First-principles data

According to r2SCAN+SOC, valence-band holes in Bi2Ca2Sr2Se (I4/mmm) (remark: The undoped crystal's own electrons and holes change the coefficient by 10 μV/K or more up to 10¹⁸ per cm³ at 900 K, and the second set's often at heavier doping and lower temperature too. Those values hang on the gap, and on giving electrons and holes the same relaxation time. r2SCAN usually makes a gap too narrow. HSE06 gives these bands a gap of 0.48 eV) has a Seebeck coefficient (1e+18 cm⁻³ doping, 600 K) of 453 μV/K, a Seebeck coefficient (1e+19 cm⁻³ doping, 600 K) of 270 μV/K and a Seebeck coefficient (1e+20 cm⁻³ doping, 600 K) of 130 μV/K.
According to DFT (r2SCAN), Ge on the As site in VAg2AsO6 (P-1) (on 1 of 4 sublattice sites) has a ΔE_sub of 0.11 eV.
According to DFT (r2SCAN), PrLaLi2O2Se2 (P4mm) has a density of states effective mass for electrons of 0.63 m₀, a conduction band effective density of states N_c at 300 K of 1.2e+19 cm⁻³, an energy offset of the second conduction band from the first of 0.44 eV, a hole effective mass of 0.89 m₀, a m*_DOS,h of 2.7 m₀ and a valence band effective density of states N_v at 300 K of 1.1e+20 cm⁻³.
At the r2SCAN+SOC level, holes in Cu2CdSiS4 (Pmn21) shows a (PF/τ)_max (300 K) of 10 ×10¹⁰ W/(m K² s), a (PF/τ)_max (600 K) of 30 ×10¹⁰ W/(m K² s) and a (PF/τ)_max (900 K) of 43 ×10¹⁰ W/(m K² s).
According to r2SCAN+U+rVV10, CrIn4Br7 (C2/m) has a number of electrons in occupied 5s states per In atom of 1.8, a barycentre of the filled part of the In 5s band referenced to the Fermi energy of -3.35 eV, a number of electrons in occupied 5p states per In atom of 1.0, a number of electrons in occupied 3d states per Cr atom of 4.6, a barycentre of the filled part of the Cr 3d band referenced to the Fermi energy of -3.19 eV and a number of electrons in occupied 4p states per Br atom of 5.3.
At the DFT (r2SCAN) level, ZnNi5Mn2Ba2Ge2As2 (I4/mmm) shows a theoretical energy band gap of 0.00 eV.
At the DFT (r2SCAN) level, WTi2Si2 (P4/mbm) shows a stiffness coefficient c11 of 374 GPa, a stiffness coefficient c12 of 155 GPa, a stiffness coefficient c13 of 113 GPa, a stiffness coefficient c33 of 258 GPa, a stiffness coefficient c44 of 145 GPa and a stiffness coefficient c66 of 137 GPa.
According to r2SCAN with HSE06 band edges, a Hf2Ga3 contact to Ge (100) (remark: this method failed its lab check) has an electron barrier height of 0.45 eV and a hole barrier height of 0.20 eV.
According to DFT (r2SCAN), chalcocyanite (CuSO4) has a theoretical minimum direct energy gap of 1.28 eV.
According to DFT-PBEsol, SC16 GaAs ([001] axis strained by +3%, remaining dimensions unchanged) has a frequency of the lowest Γ-point optical mode (negative values denote imaginary frequencies) of 59.83 cm-1.
According to r2SCAN+rVV10, C4H6BF4LiO2 (P212121) has a stiffness coefficient c44 of 1.8 GPa, a stiffness coefficient c55 of 8.0 GPa and a stiffness coefficient c66 of 5.0 GPa.
At the DFT (r2SCAN) level, Cu2CaAs2 (P-3m1) (in the unit cell of CaMn2As2) shows a N(E) within ~0.2 eV of E_F of 0.801 states/eV per atom.